DFT (r2SCAN) predicts that MgCdBe2Te4 (P3m1, No. 156) has an E_form of -0.55 eV/atom.

DFT (r2SCAN) gives Pt3Zn7 (C2/m, No. 12) an E_form of -0.44 eV/atom.

SOGGA11 gives Mo4ZnInC2 (P-6m2, No. 187) an E_form of -0.14 eV/atom.

PBE0 gives CsDyZnTe3 (Cmcm, No. 63) an E_form of -1.32 eV/atom.

r²SCAN+D3 predicts that rocksalt LaSe (Fm-3m, No. 225) has an E_form of -2.28 eV/atom. Measurements on it find a formation enthalpy of -398.5 kJ/mol (298.15 K, derived from measured atomisation enthalpy, Knudsen effusion mass spectrometry).

r²SCANh gives spinel CdIn2S4 an E_form of -0.84 eV/atom.

r²SCAN+rVV10 predicts that beta-HfNBr (R-3m, No. 166) has an E_form of -1.95 eV/atom.

DFT (PBEsol) predicts that Dy4SnSiS2 (I-4m2, No. 119) has an E_form of -1.36 eV/atom.

DFT (r2SCAN) predicts that Cs2AgAuS2 (Ama2, No. 40) (remark: doubtful: it includes the strain energy of another functional's geometry) has an E_form of -0.75 eV/atom.

DFT (r2SCAN) gives Na3V5O14 (P31m) an E_form of -2.45 eV/atom.

rSCAN predicts that InAl5N5Sb (P3m1, No. 156) (remark: doubtful: it includes the strain energy of another functional's geometry) has an E_form of -1.30 eV/atom.

PET-OMAD-S (machine-learned potential) gives La4SbP2Se (P2/m, No. 10) an E_form of -1.49 eV/atom.